Compound & Symmetry & Theory & Result \\
\hline
EuZn₂Sn₂ & P4/nmm & DFT (r2SCAN) & unit cell volume (Z = 2) 236.1 Å³ \\
Sr₄Sb₂N & I4/mmm & r2SCAN+rVV10 & unit cell volume 432.3 Å³; number of atoms in the cell 14 \\